DFT results

compound, space group, system, functional, remark, result, lab value
"hexagonal CuI(0001)A/rhombohedral Al₂O₃(0001) interface, lattice match 2", -, -, r2SCAN+rVV10, -, W_sep 0.580 J m⁻²; closest atomic contact across the interface 2.09 Å; interface dipole barrier 0.971 eV, -
WSnO4, Pnna, "+2.25% biaxial strain in the (100) plane, other dimensions held", HSE06, doubtful: two programs disagree under PBEsol, calculated E_gap 2.65 eV, "unstrained WSnO4 (α (orthorhombic), Pnna): band gap 1.7 eV (indirect, approximate)"
KLaS2, R-3m, Zr on La's site, r2SCAN+rVV10 with HSE06 band edges, further charges may be stable, emission FWHM at 300 K for hole capture in charge state 0 0.37 eV, -
Ag₈Sn₃WTe₄S₈, Cm, (021) surface, r2SCAN+rVV10, -, E_surf 0.34 J m⁻², -
VWPt₄, P4/mmm, -, r2SCAN, "The state that began with all its spins parallel has lost its moments, and lies 68 meV per spin above this order in r2SCAN, which is far less than parallel spins do in the model. So its spins don't follow the model, and none of these values can be relied on", magnetic ordering temperature in the mean-field approximation 694 K; Curie-Weiss temperature θCW -936 K; magnon bandwidth W 286 meV, -
Y2SiSe, I41/amd, -, MACE-MPA-0 (machine-learned potential), -, isotropic shear modulus μ (Hill approximation) 44.16 GPa; Hill-averaged Young's modulus 108.5 GPa; elastic constant C11 174.4 GPa; elastic constant C12 17.99 GPa; elastic constant C13 18.08 GPa; elastic constant C33 145.2 GPa, -
Tb₄PdGa₁₂, Im3̄m, -, r2SCAN, -, CIELAB lightness L* 83; colour parameter a* 0.00; b* -2; CIELAB chroma C* 2, -
BeCN₂, I4̄2d, Li_Be, r2SCAN with HSE06 band edges, further charges may be stable, (−1/0) thermodynamic transition level above the valence band edge 1.33 eV; (−1/0) thermodynamic transition level below the conduction band edge 4.47 eV, -
La₃GaOS₅, Pnma, -, r2SCAN, -, hole effective mass along the c axis 0.39 m0; a-axis hole effective mass 1.6 m0; hole eff. mass (b direction) 1.8 m0, -
BaAu₂SnSe₄, I222, -, r2SCAN+rVV10, -, EFG tensor eigenvalue Vzz for Ba -5.14 ×10²¹ V/m²; electric field gradient asymmetry η at the barium nucleus 0.79; modulus of the barium nuclear quadrupole coupling e²Qq/h 29.3 MHz; highest ν_NQR(Ba) 16.1 MHz; EFG tensor eigenvalue Vzz for Sn 1.62 ×10²¹ V/m²; electric field gradient asymmetry η at the tin nucleus 0.09, -
Ca₃PuS₄, P4/mmm, -, r2SCAN, -, "intraband plasma frequency 1.12 eV; vF,rms 2.37 ×10⁵ m/s; ρλ 101 ×10⁻¹⁶ Ω m²; min. plasma freq. 0.29 eV; ħω_p (max) 1.36 eV; product of bulk resistivity and mean free path (ρ0λ) along the optimal axis 69.7 ×10⁻¹⁶ Ω m²", -
WAlO₄, C2/m, "(001) in-plane biaxial strain of +2%, no out-of-plane cell relaxation", HSE06, -, softest optical mode frequency at q = 0 (negative if unstable) 152.5 cm^-1, -
SrGaGe, P63/mmc, -, r2SCAN, -, percent change in lattice parameter a per 1% change in volume 0.24; percent change in lattice parameter c per 1% change in volume 0.52, -
BaMgAg₂Al, I4̄m2, -, vdW-DF-cx, doubtful: it includes the strain energy of another functional's geometry, ΔEf -0.25 eV/atom, -
Sc₂RuPdC, P4/mmm, -, r2SCAN, -, wavelength of the reflectance dip 470 nm; minimum reflectance of the dip 37 %, -
Ag2MnSnCl6, R-3, -, r2SCAN+U+rVV10, -, mean atomic volume 24.9 Å3/atom, -
Li₅VO₄, P1̄, -, r2SCAN+U shifted to the HSE06 gap, -, "refractive index at 589 nm for light polarized at 50° to b 1.77; refractive index at 589 nm for light polarized at 33° to a 1.86; refractive index (589 nm, 46° from c) 1.90", -
C18H10FeN6Ni, Pnnm, -, r2SCAN+rVV10, -, average Bader charge of Fe 1.40 e; average Bader charge of Ni 0.79 e; average Bader charge of C 0.27 e; average Bader charge of N -1.39 e, -
Fe₄N(110)/BiFeO₃(112̄0) interface, -, -, r2SCAN+rVV10, this method failed a lab check: work of separation, W_sep 2.41 J m⁻², -
CuScSnSeS₂, Cmcm, -, r2SCAN, -, electron effective mass m* 0.56 m0, -
zinc blende Si₀.₅Ge₀.₅, -, "Fᵢ–Hᵢ, long-range-ordered alloy", HSE06, F_i(+1) can rearrange into a lower defect; F_i can rearrange into a lower defect, "binding energy (EF at the VBM, > 0 is attractive) 0.47 eV", -
SrSb₂HfO₆, R3, -, HISS, doubtful, electron effective mass m* 0.75 m0, -
Ti₃Cu₃SiGe₂, P6̄2m, -, PET-OMat-S (machine-learned potential), -, ΔEf -0.45 eV/atom, -
GaP₀.₀₆₇N₀.₉₃₃, P6₃mc, configurationally random alloy, HSE06, -, calculated E_gap 2.37 eV, -
KSr₂OsO₅, Immm, -, r2SCAN, -, mean atomic volume 15.2 Å3/atom, -
Rb₃WH₇, Fmm2, -, r2SCAN shifted to the HSE06 gap, -, a-axis refractive index at 589 nm 1.80; refractive index at 589 nm for light polarized along b 1.81; refractive index n in the crystallographic c direction at λ = 589 nm 1.81, -
PdNiSb, F4̄3m, "Pb_Sb, substitution level 1/8", optB86b-vdW, doubtful: it includes the strain energy of another functional's geometry, substitution energy E_sub 0.75 eV, -
BaMgSn, P6₃/mmc, -, HSE06, -, calculated E_gap 0.13 eV, -
Y₈SbAs₃Te₄, R3̄m, -, r2SCAN+rVV10, -, D(EF) 0.38 per eV per atom, -
Ta₃MoSe₆Te₂, Pmm2, -, r2SCAN+D3(BJ), -, calculated E_gap 0.00 eV, -
γ-GeSe, P63mc, at 300 K, r2SCAN+rVV10, -, "median phonon group velocity (heat-carrying modes, minimum-κ direction) 1.3 km s⁻¹; τ_median of heat carriers along the axis of smallest κ 59 ps", -
Mn3Pt, Pm-3n, -, HSE06, not the ground state, bulk elastic modulus 102 GPa, Mn3Pt (Pm-3m): bulk modulus 111 GPa